Ga2Pd8Zr (C2/m, #12) | DFT (r2SCAN) | Ga NQCC (absolute value) 18.2 MHz | highest nuclear quadrupole resonance frequency of gallium 9.87 MHz
Sc3CuO (P4/mbm), (100) surface, ending in Sc over ScCuO | DFT (r2SCAN) | E_surf 1.30 J m-2
Ni3MgB (Pm-3m, #221) | DFT (r2SCAN) | reflectivity at 450 nm 44 % | reflectivity at 550 nm 55 % | reflectivity at 633 nm 62 % | reflectivity at 650 nm 63 %
NaWSbO6 (Imma) | r2SCAN shifted to the HSE06 gap | long-wavelength limit of the optical refractive index n_∞ 1.95 | high-frequency dielectric constant 3.80 | real part of the complex refractive index at 589 nm 2.02 | birefringence Δn at long wavelengths 0.096 | birefringence at a wavelength of 589 nm 0.118 | Abbe number 20
Bi2Zr6Hf (P-62m, #189) | DFT (r2SCAN) | Bi 6p orbital occupancy per atom 3.7 | occupied Bi 6p band center relative to the Fermi level -3.58 eV
Ga3Sr2 (Fdd2, #43) | PBEsol+D3(BJ) (remark: doubtful: it includes the strain energy of another functional's geometry) | heat of formation -0.45 eV/atom
Ti3MnS6 (R-3, #148) | DFT (r2SCAN) | Mn 3d partial density of states at the Fermi level per eV per Mn atom 0.20 | Ti 3d partial density of states at the Fermi level per eV per Ti atom 1.19 | S 3p partial density of states at the Fermi level per eV per S atom 0.080
monoclinic HfO2, Co_i diffusion, q = +2, unpaired electrons: 1 | RPA+ on r2SCAN's orbitals (remark: If the spin changes on the way, to 3 unpaired electrons, the barrier in r2SCAN could be as low as 3.10 eV; If the spin changes on the way, to 3 unpaired electrons, the barrier in HSE06 could be as low as 2.89 eV; this method missed its lab check) | migration energy barrier in the [1 0 1] direction 3.60 eV
beta-BaP2O6, at 300 K | DFT (r2SCAN) | frequency below which phonons contribute 50% of κ_L in 100 nm grains 82 cm⁻¹ | frequency below which phonons contribute 90% of κ_L in 100 nm grains 572 cm⁻¹
Ga3TlK2F12 (R-3m, #166) | r2SCAN + spin-orbit coupling | bandgap (r2SCAN, SOC included) 4.99 eV
Mg30FeVO32 (P4/mmm) | r2SCAN+U | average volume per atom 9.4 Å³ per atom
ZnHg4S5 (I-4m2, #119) | hybrid DFT (HSE06) | calculated E_g (direct) 0.754 eV
TlF, nanosheet | HSEsol | electron affinity χ 2.02 eV
Sr2Mg0.25Ca0.75WO6 (I4/m), random alloy | DFT (r2SCAN) (remark: The cell didn't keep the structure that is given, since the atoms of one kind of site moved 0.35 Å together, so its values are those of a distorted form) | heat of formation -3.03 eV/atom
BiBa6Se4 (Cmcm, #63) | r2SCAN+rVV10 | spontaneous magnetization 0.026 T | DOS spin polarization at E_F 43 %
AlHg2AgTe4 (I-42m, #121), (110) surface plane | DFT (r2SCAN) | E_surf 0.24 J m-2
SbGa3Se4Te2 (Cm, #8) | DFT (PBEsol) | electron effective mass 0.46 m_e
SnIr5Mg2Si2 (P4/mbm, #127), Mössbauer hyperfine parameters of 193Ir | DFT (r2SCAN) | average isomer shift relative to Ir metal -0.53 mm/s
Sn2CrSr3O9 (C2/m, #12) | r2SCAN+U shifted to the HSE06 gap | calculated absorption threshold measured from the band-gap energy 0.55 eV | E_onset (direct absorption, α = 10/μm) 3.73 eV | optical absorption coefficient for vertical transitions at a wavelength of 589 nm 0.00 per μm | ideal solar cell efficiency η (thickness L = 0.5 μm, direct absorption) 5.5 %
2H-ScCuO2 (P63/mmc, #194) | r2SCAN+rVV10 | DFT (r2SCAN+rVV10) work of adhesion to the silver (001) surface 0.84 J m-2 | Ag(001) interface energy σ_int from r2SCAN+rVV10 1.52 J m-2 | wetting ratio W_ad/2γ with Ag(001) (r²SCAN+rVV10) 0.33
MgSnF6 (P312) | DFT (r2SCAN) | electron effective mass 0.63 m_e
Ni3K4O6 (P1, #1) | r2SCAN+U | effective hole mass along a direction 7° from the a axis 12 m_e | hole effective mass m_h* at 8° from the b* axis 48 m_e
MoNbBC (Cmcm, #63) | DFT (r2SCAN) | average volume per atom 10.8 Å³ per atom
Mo4W3Nb2 (P-3m1, #164) | DFT (PBEsol) | near-Fermi-level density of states (DOS, window half-width ≈ 0.2 eV) 0.496 states/eV per atom
Ag3LiO2 (Ibam, #72) | DFT (r2SCAN) (remark: without LO-TO splitting) | ω_max(Γ) 471 cm⁻¹
KGe2N3 (Cmc21, #36) | a fit to the RPA's screening (on r2SCAN's bands) | inverse screening length 1.38 Å⁻¹
SrPd2Al2 (P4/nmm) | DFT (r2SCAN) | hyperbolic bandwidth 0.00 eV | C* (CIE L*C*h) 11 | CIE 1976 lightness (L*) 88 | colour coordinate a* -5 | CIE 1976 colour parameter b* 9 | lowest plasma energy E_p over electric-field directions 3.66 eV
GaZnAgTe3 (C2221, #20), temperature: 300 | hybrid DFT (HSE06) | component of the lattice thermal conductivity tensor along c at 300 K (DFT-HSE06, BTE) 3.48 W/(m·K)
Zr4Os2N (Fd-3m) | DFT (r2SCAN) | theoretical density 10.61 g/cm³ | formation energy ΔE_cp relative to the most competing phases 32 meV atom⁻¹ | atomisation energy per atom 7.17 eV/atom | density of states at the Fermi energy 0.33 per eV per atom
SmPS (Pnma, #62) | r2SCAN shifted to the HSE06 gap (remark: 4f levels left out) | calculated absorption threshold measured from the band-gap energy 0.64 eV | E_onset (direct absorption, α = 10/μm) 2.79 eV | optical absorption coefficient for vertical transitions at a wavelength of 589 nm 6.1 per μm | ideal solar cell efficiency η (thickness L = 0.5 μm, direct absorption) 16.6 %
BaPt5Ge3 (Cmcm) | DFT (r2SCAN) | calculated band gap including spin-orbit coupling 0.00 eV
InPt7Ca2P3 (I-4m2, #119) | DFT (r2SCAN) | G-modulus 51.1 GPa | Young's modulus (Y) 139 GPa | Poisson's ratio σ 0.36 | theoretical density 12.3 g/cm³ | bulk modulus (K) 163 GPa | elastic anisotropy index Aᵁ 0.05